Calculated properties

Within r2SCAN+SOC, BaSrPt<sub>2</sub>Ge<sub>6</sub> (Amm2) is found to have a density of states within about 0.2 eV of the Fermi energy of 0.306 states/eV per atom.
Within r²SCAN, Sr<sub>2</sub>Pt<sub>2</sub>Zn (C2/c) is found to have a spectral width of the indefinite-permittivity range of 0.00 eV and an avg. Im ε<sub>inter</sub> for λ from 800 to 2500 nm of 30.
Within r2SCAN and r2SCAN+rVV10, Mg2Ga2Te2S3 (P-3m1) is found to have a low-frequency dielectric constant of 12.
Within r²SCAN, Ca<sub>3</sub>Pd<sub>2</sub>In<sub>3</sub>Ge (P-62m) is found to have an absorption cross section per unit volume of a small sphere in water from 400 to 700 nm of 16 μm²/μm³ and an absorption cross section per unit volume of a small sphere in water from 700 to 1350 nm of 5.1 μm²/μm³.
Within r²SCAN, YNi5P2 (Immm) is found to have an avg. Bader charge (Y) of 1.76 e, an avg. Bader charge (Ni) of -0.08 e and an avg. Bader charge (P) of -0.68 e.
AgSiF5 (#15) was studied in HSE06, where its theoretical direct gap E<sub>g</sub>^dir equals 5.13 eV and its theoretical electronic band gap E<sub>g</sub> with SOC included equals 5.04 eV.
La<sub>2</sub>RhN<sub>3</sub> (Immm) was studied in HSE06, where its theoretical bandgap equals 0.0 eV.
Ag<sub>2</sub>SiTe<sub>3</sub> (Cmc2<sub>1</sub>) was studied in r2SCAN+rVV10, where its main component V<sub>zz</sub> of the EFG tensor at Ag equals 3.28 ×10²¹ V/m², its EFG asymmetry (Ag) equals 0.66, its main component V<sub>zz</sub> of the EFG tensor at Si equals -2.62 ×10²¹ V/m² and its EFG asymmetry (Si) equals 0.90.
Within r²SCAN, Th<sub>2</sub>Ge (I4/mcm) is found to have a spectral width of the indefinite-permittivity range of 0.00 eV and an avg. Im ε<sub>inter</sub> for λ from 800 to 2500 nm of 50.
Within r2SCAN+rVV10, Pb<sub>5</sub>Cu<sub>2</sub>Cl<sub>12</sub> (C2/m) is found to have a minimum Cu–Cl interatomic distance of 2.32 angstrom and a minimum Pb–Cl interatomic distance of 2.70 angstrom.
BiSbTe<sub>2</sub>S (R3m) was studied in r2SCAN+rVV10, where its lattice thermal conductivity along the a axis at 300 K from the Boltzmann transport equation with r2SCAN equals 1.95 W/m·K, its κ<sub>L</sub> along b at 300 K (r2SCAN, phonon BTE) equals 1.95 W/m·K, its r2SCAN BTE lattice thermal conductivity along c at 300 K equals 0.52 W/m·K, its MFP below which phonons contribute 50% of κ<sub>lat</sub> at 300 K (r²SCAN, BTE) equals 22.4 nm, its average lattice thermal conductivity κ<sub>L</sub> at 300 K without isotope scattering (Boltzmann transport equation, r2SCAN) equals 1.48 W/m·K and its four-phonon (4ph) share of scattering among the phonons responsible for heat transport at 300 K from the Peierls–Boltzmann equation in r2SCAN equals 10.9 %.
TiMnCo<sub>2</sub> (P4/mmm) was studied in r²SCAN, where its average volume per atom equals 12 Å³ per atom.
Within r2SCAN+rVV10, a randomly mixed alloy of Sr<sub>0.062</sub>Cd<sub>0.938</sub>S (P6<sub>3</sub>mc) is found to have an energy of mixing of 17.0 meV atom⁻¹, a regular solution parameter Ω of 0.582 eV per shared site, a density ρ of 4.65 g/cc and a V/V<sub>Vegard</sub> − 1 of -0.2 %.
Within rev-vdW-DF2, CuPtAl<sub>3</sub> (P2/m) (1 + 1 superlattice) (remark: doubtful: it includes the strain energy of another functional's geometry) is found to have a ΔH<sub>f</sub> of -0.6 eV per atom.
Within r²SCAN, ScNbIr2Sb2 (#31) is found to have a highest infrared-active longitudinal optical mode frequency of 275 cm^-1.
Within r²SCAN, Sr<sub>2</sub>Pd<sub>6</sub>InGe (C2/m) is found to have a shear modulus G of 28.1 GPa, a modulus of elasticity of 74.5 GPa, a Poisson ratio (ν) of 0.33, a density ρ of 7.62 g/cc, a hydrostatic bulk modulus of 66.8 GPa and a universal anisotropy index A^U of 0.62.
Within r2SCAN+U+rVV10 shifted to the HSE06 gap, CsHoMnCl6 (#149) is found to have a n<sub>∞</sub> of 1.65, an optical permittivity ε<sub>opt</sub> of 2.71, a refractive index at 589 nm of 1.67, a long-wavelength refractive-index anisotropy of 0.005, a double refraction for 589 nm light of 0.006 and a V-number of 42.
Mg<sub>2</sub>NiNb<sub>2</sub>O<sub>8</sub> (C2/c) (at 600 K) was studied in r2SCAN+U, where its median free path of the heat carriers equals 13 nm, its median phonon group velocity (heat-carrying modes) equals 3.3 km s⁻¹ and its median phonon scattering time for heat-carrying modes equals 3.8 ps.
A N dopant on an O site in shcherbinaite (divanadium pentoxide) (site 4e at 0.25 0.1 0.49) was studied in r2SCAN+rVV10 with HSE06 band edges, where its E(3+/2+) - E<sub>VBM</sub> equals 2.12 eV and its E<sub>CBM</sub> - E(3+/2+) equals 1.14 eV.
Within r²SCAN, NiCu<sub>2</sub> (C2/m) is found to have a theoretical bandgap of 0.0 eV.
CoSb2O3Br2 (P-1) was studied in r2SCAN+U+rVV10 shifted to the HSE06 gap, where its n<sub>∞</sub> equals 2.18, its optical permittivity ε<sub>opt</sub> equals 4.76, its refractive index at 589 nm equals 2.28, its long-wavelength refractive-index anisotropy equals 0.227, its double refraction for 589 nm light equals 0.290 and its V-number equals 16.
Within r2SCAN + SOC, n-type conduction in Ag<sub>5</sub>PS<sub>4</sub>Cl<sub>2</sub> (Amm2) is found to have a thermopower at 300 K for a doping level of 1e+18 cm⁻³ of -323 μV K⁻¹, a thermopower at 300 K for a doping level of 1e+19 cm⁻³ of -144 μV K⁻¹ and a thermopower at 300 K for a doping level of 1e+20 cm⁻³ of -39 μV K⁻¹.
Within HSE06, an Al dopant on a Zn site complexed with a N dopant on an O site in indium gallium zinc oxide (InGaZnO<sub>4</sub>) (P2/m) (an ordered alloy) is found to have an association energy for E<sub>F</sub> at midgap (energy released on pairing) of 0.14 eV, an association energy for E<sub>F</sub> at the CBM (energy released on pairing) of 0.77 eV and an association energy for neutral pair from neutral constituents (energy released on pairing) of 1.63 eV.
Within HSE06, ScInZnSe<sub>3</sub> (Cmcm) is found to have a conduction-band effective mass of 0.62 m_e.